When cubic Rh$_3$Cr (Pm$\bar{3}$m, no. 221) (spin arrangement: tetrahedral) is calculated with DFT-PBEsol, the magnetic moment per atom is 0.00 Bohr magnetons per atom.
When Zn2GaSbN4 (P21/c) is calculated with r²SCAN+rVV10, the formation energy per atom is -0.17 eV atom⁻¹.
When monoclinic Ga$_3$IrTi$_6$ (P2$_1$/m, no. 11) is calculated with DFT-r2SCAN, the n(Ti 3d) per atom summed over filled states is 2.9, the centroid of the occupied Ti 3d PDOS (E$_F$ = 0) is -1.67 eV, the n(Ir 5d) per atom summed over filled states is 7.9, the centroid of the occupied Ir 5d PDOS (E$_F$ = 0) is -3.83 eV, the n(Ga 4s) per atom summed over filled states is 1.2 and the centroid of the occupied Ga 4s PDOS (E$_F$ = 0) is -7.04 eV.
When monoclinic PuNpTl$_2$S$_4$ (P2/m, no. 10) is calculated with r²SCAN+rVV10, the splitting between the top valence band and the next same-spin band is 0.29 eV.
When V6Al2Sn (C2/m) is calculated with r²SCAN with spin–orbit coupling, the anisotropy energy E$_{ani}$ is 0.020 meV per magnetic atom.
When TaW2Mo (Fm-3m) is calculated with HSE03+SOC, the calculated energy band gap is 0.00 eV.
We ran DFT-r2SCAN on ScNiPtZn (I-4m2) and found that its σ$_{abs}$/V for a small spherical nanoparticle in water at λ = 400–700 nm is 17 μm²/μm³ and its σ$_{abs}$/V for a small spherical nanoparticle in water at λ = 700–1350 nm is 4.5 μm²/μm³.
When Ho3InN (Pm-3m) is calculated with DFT-r2SCAN, the n(N 2p) per atom summed over filled states is 4.1 and the centroid of the occupied N 2p PDOS (E$_F$ = 0) is -4.10 eV.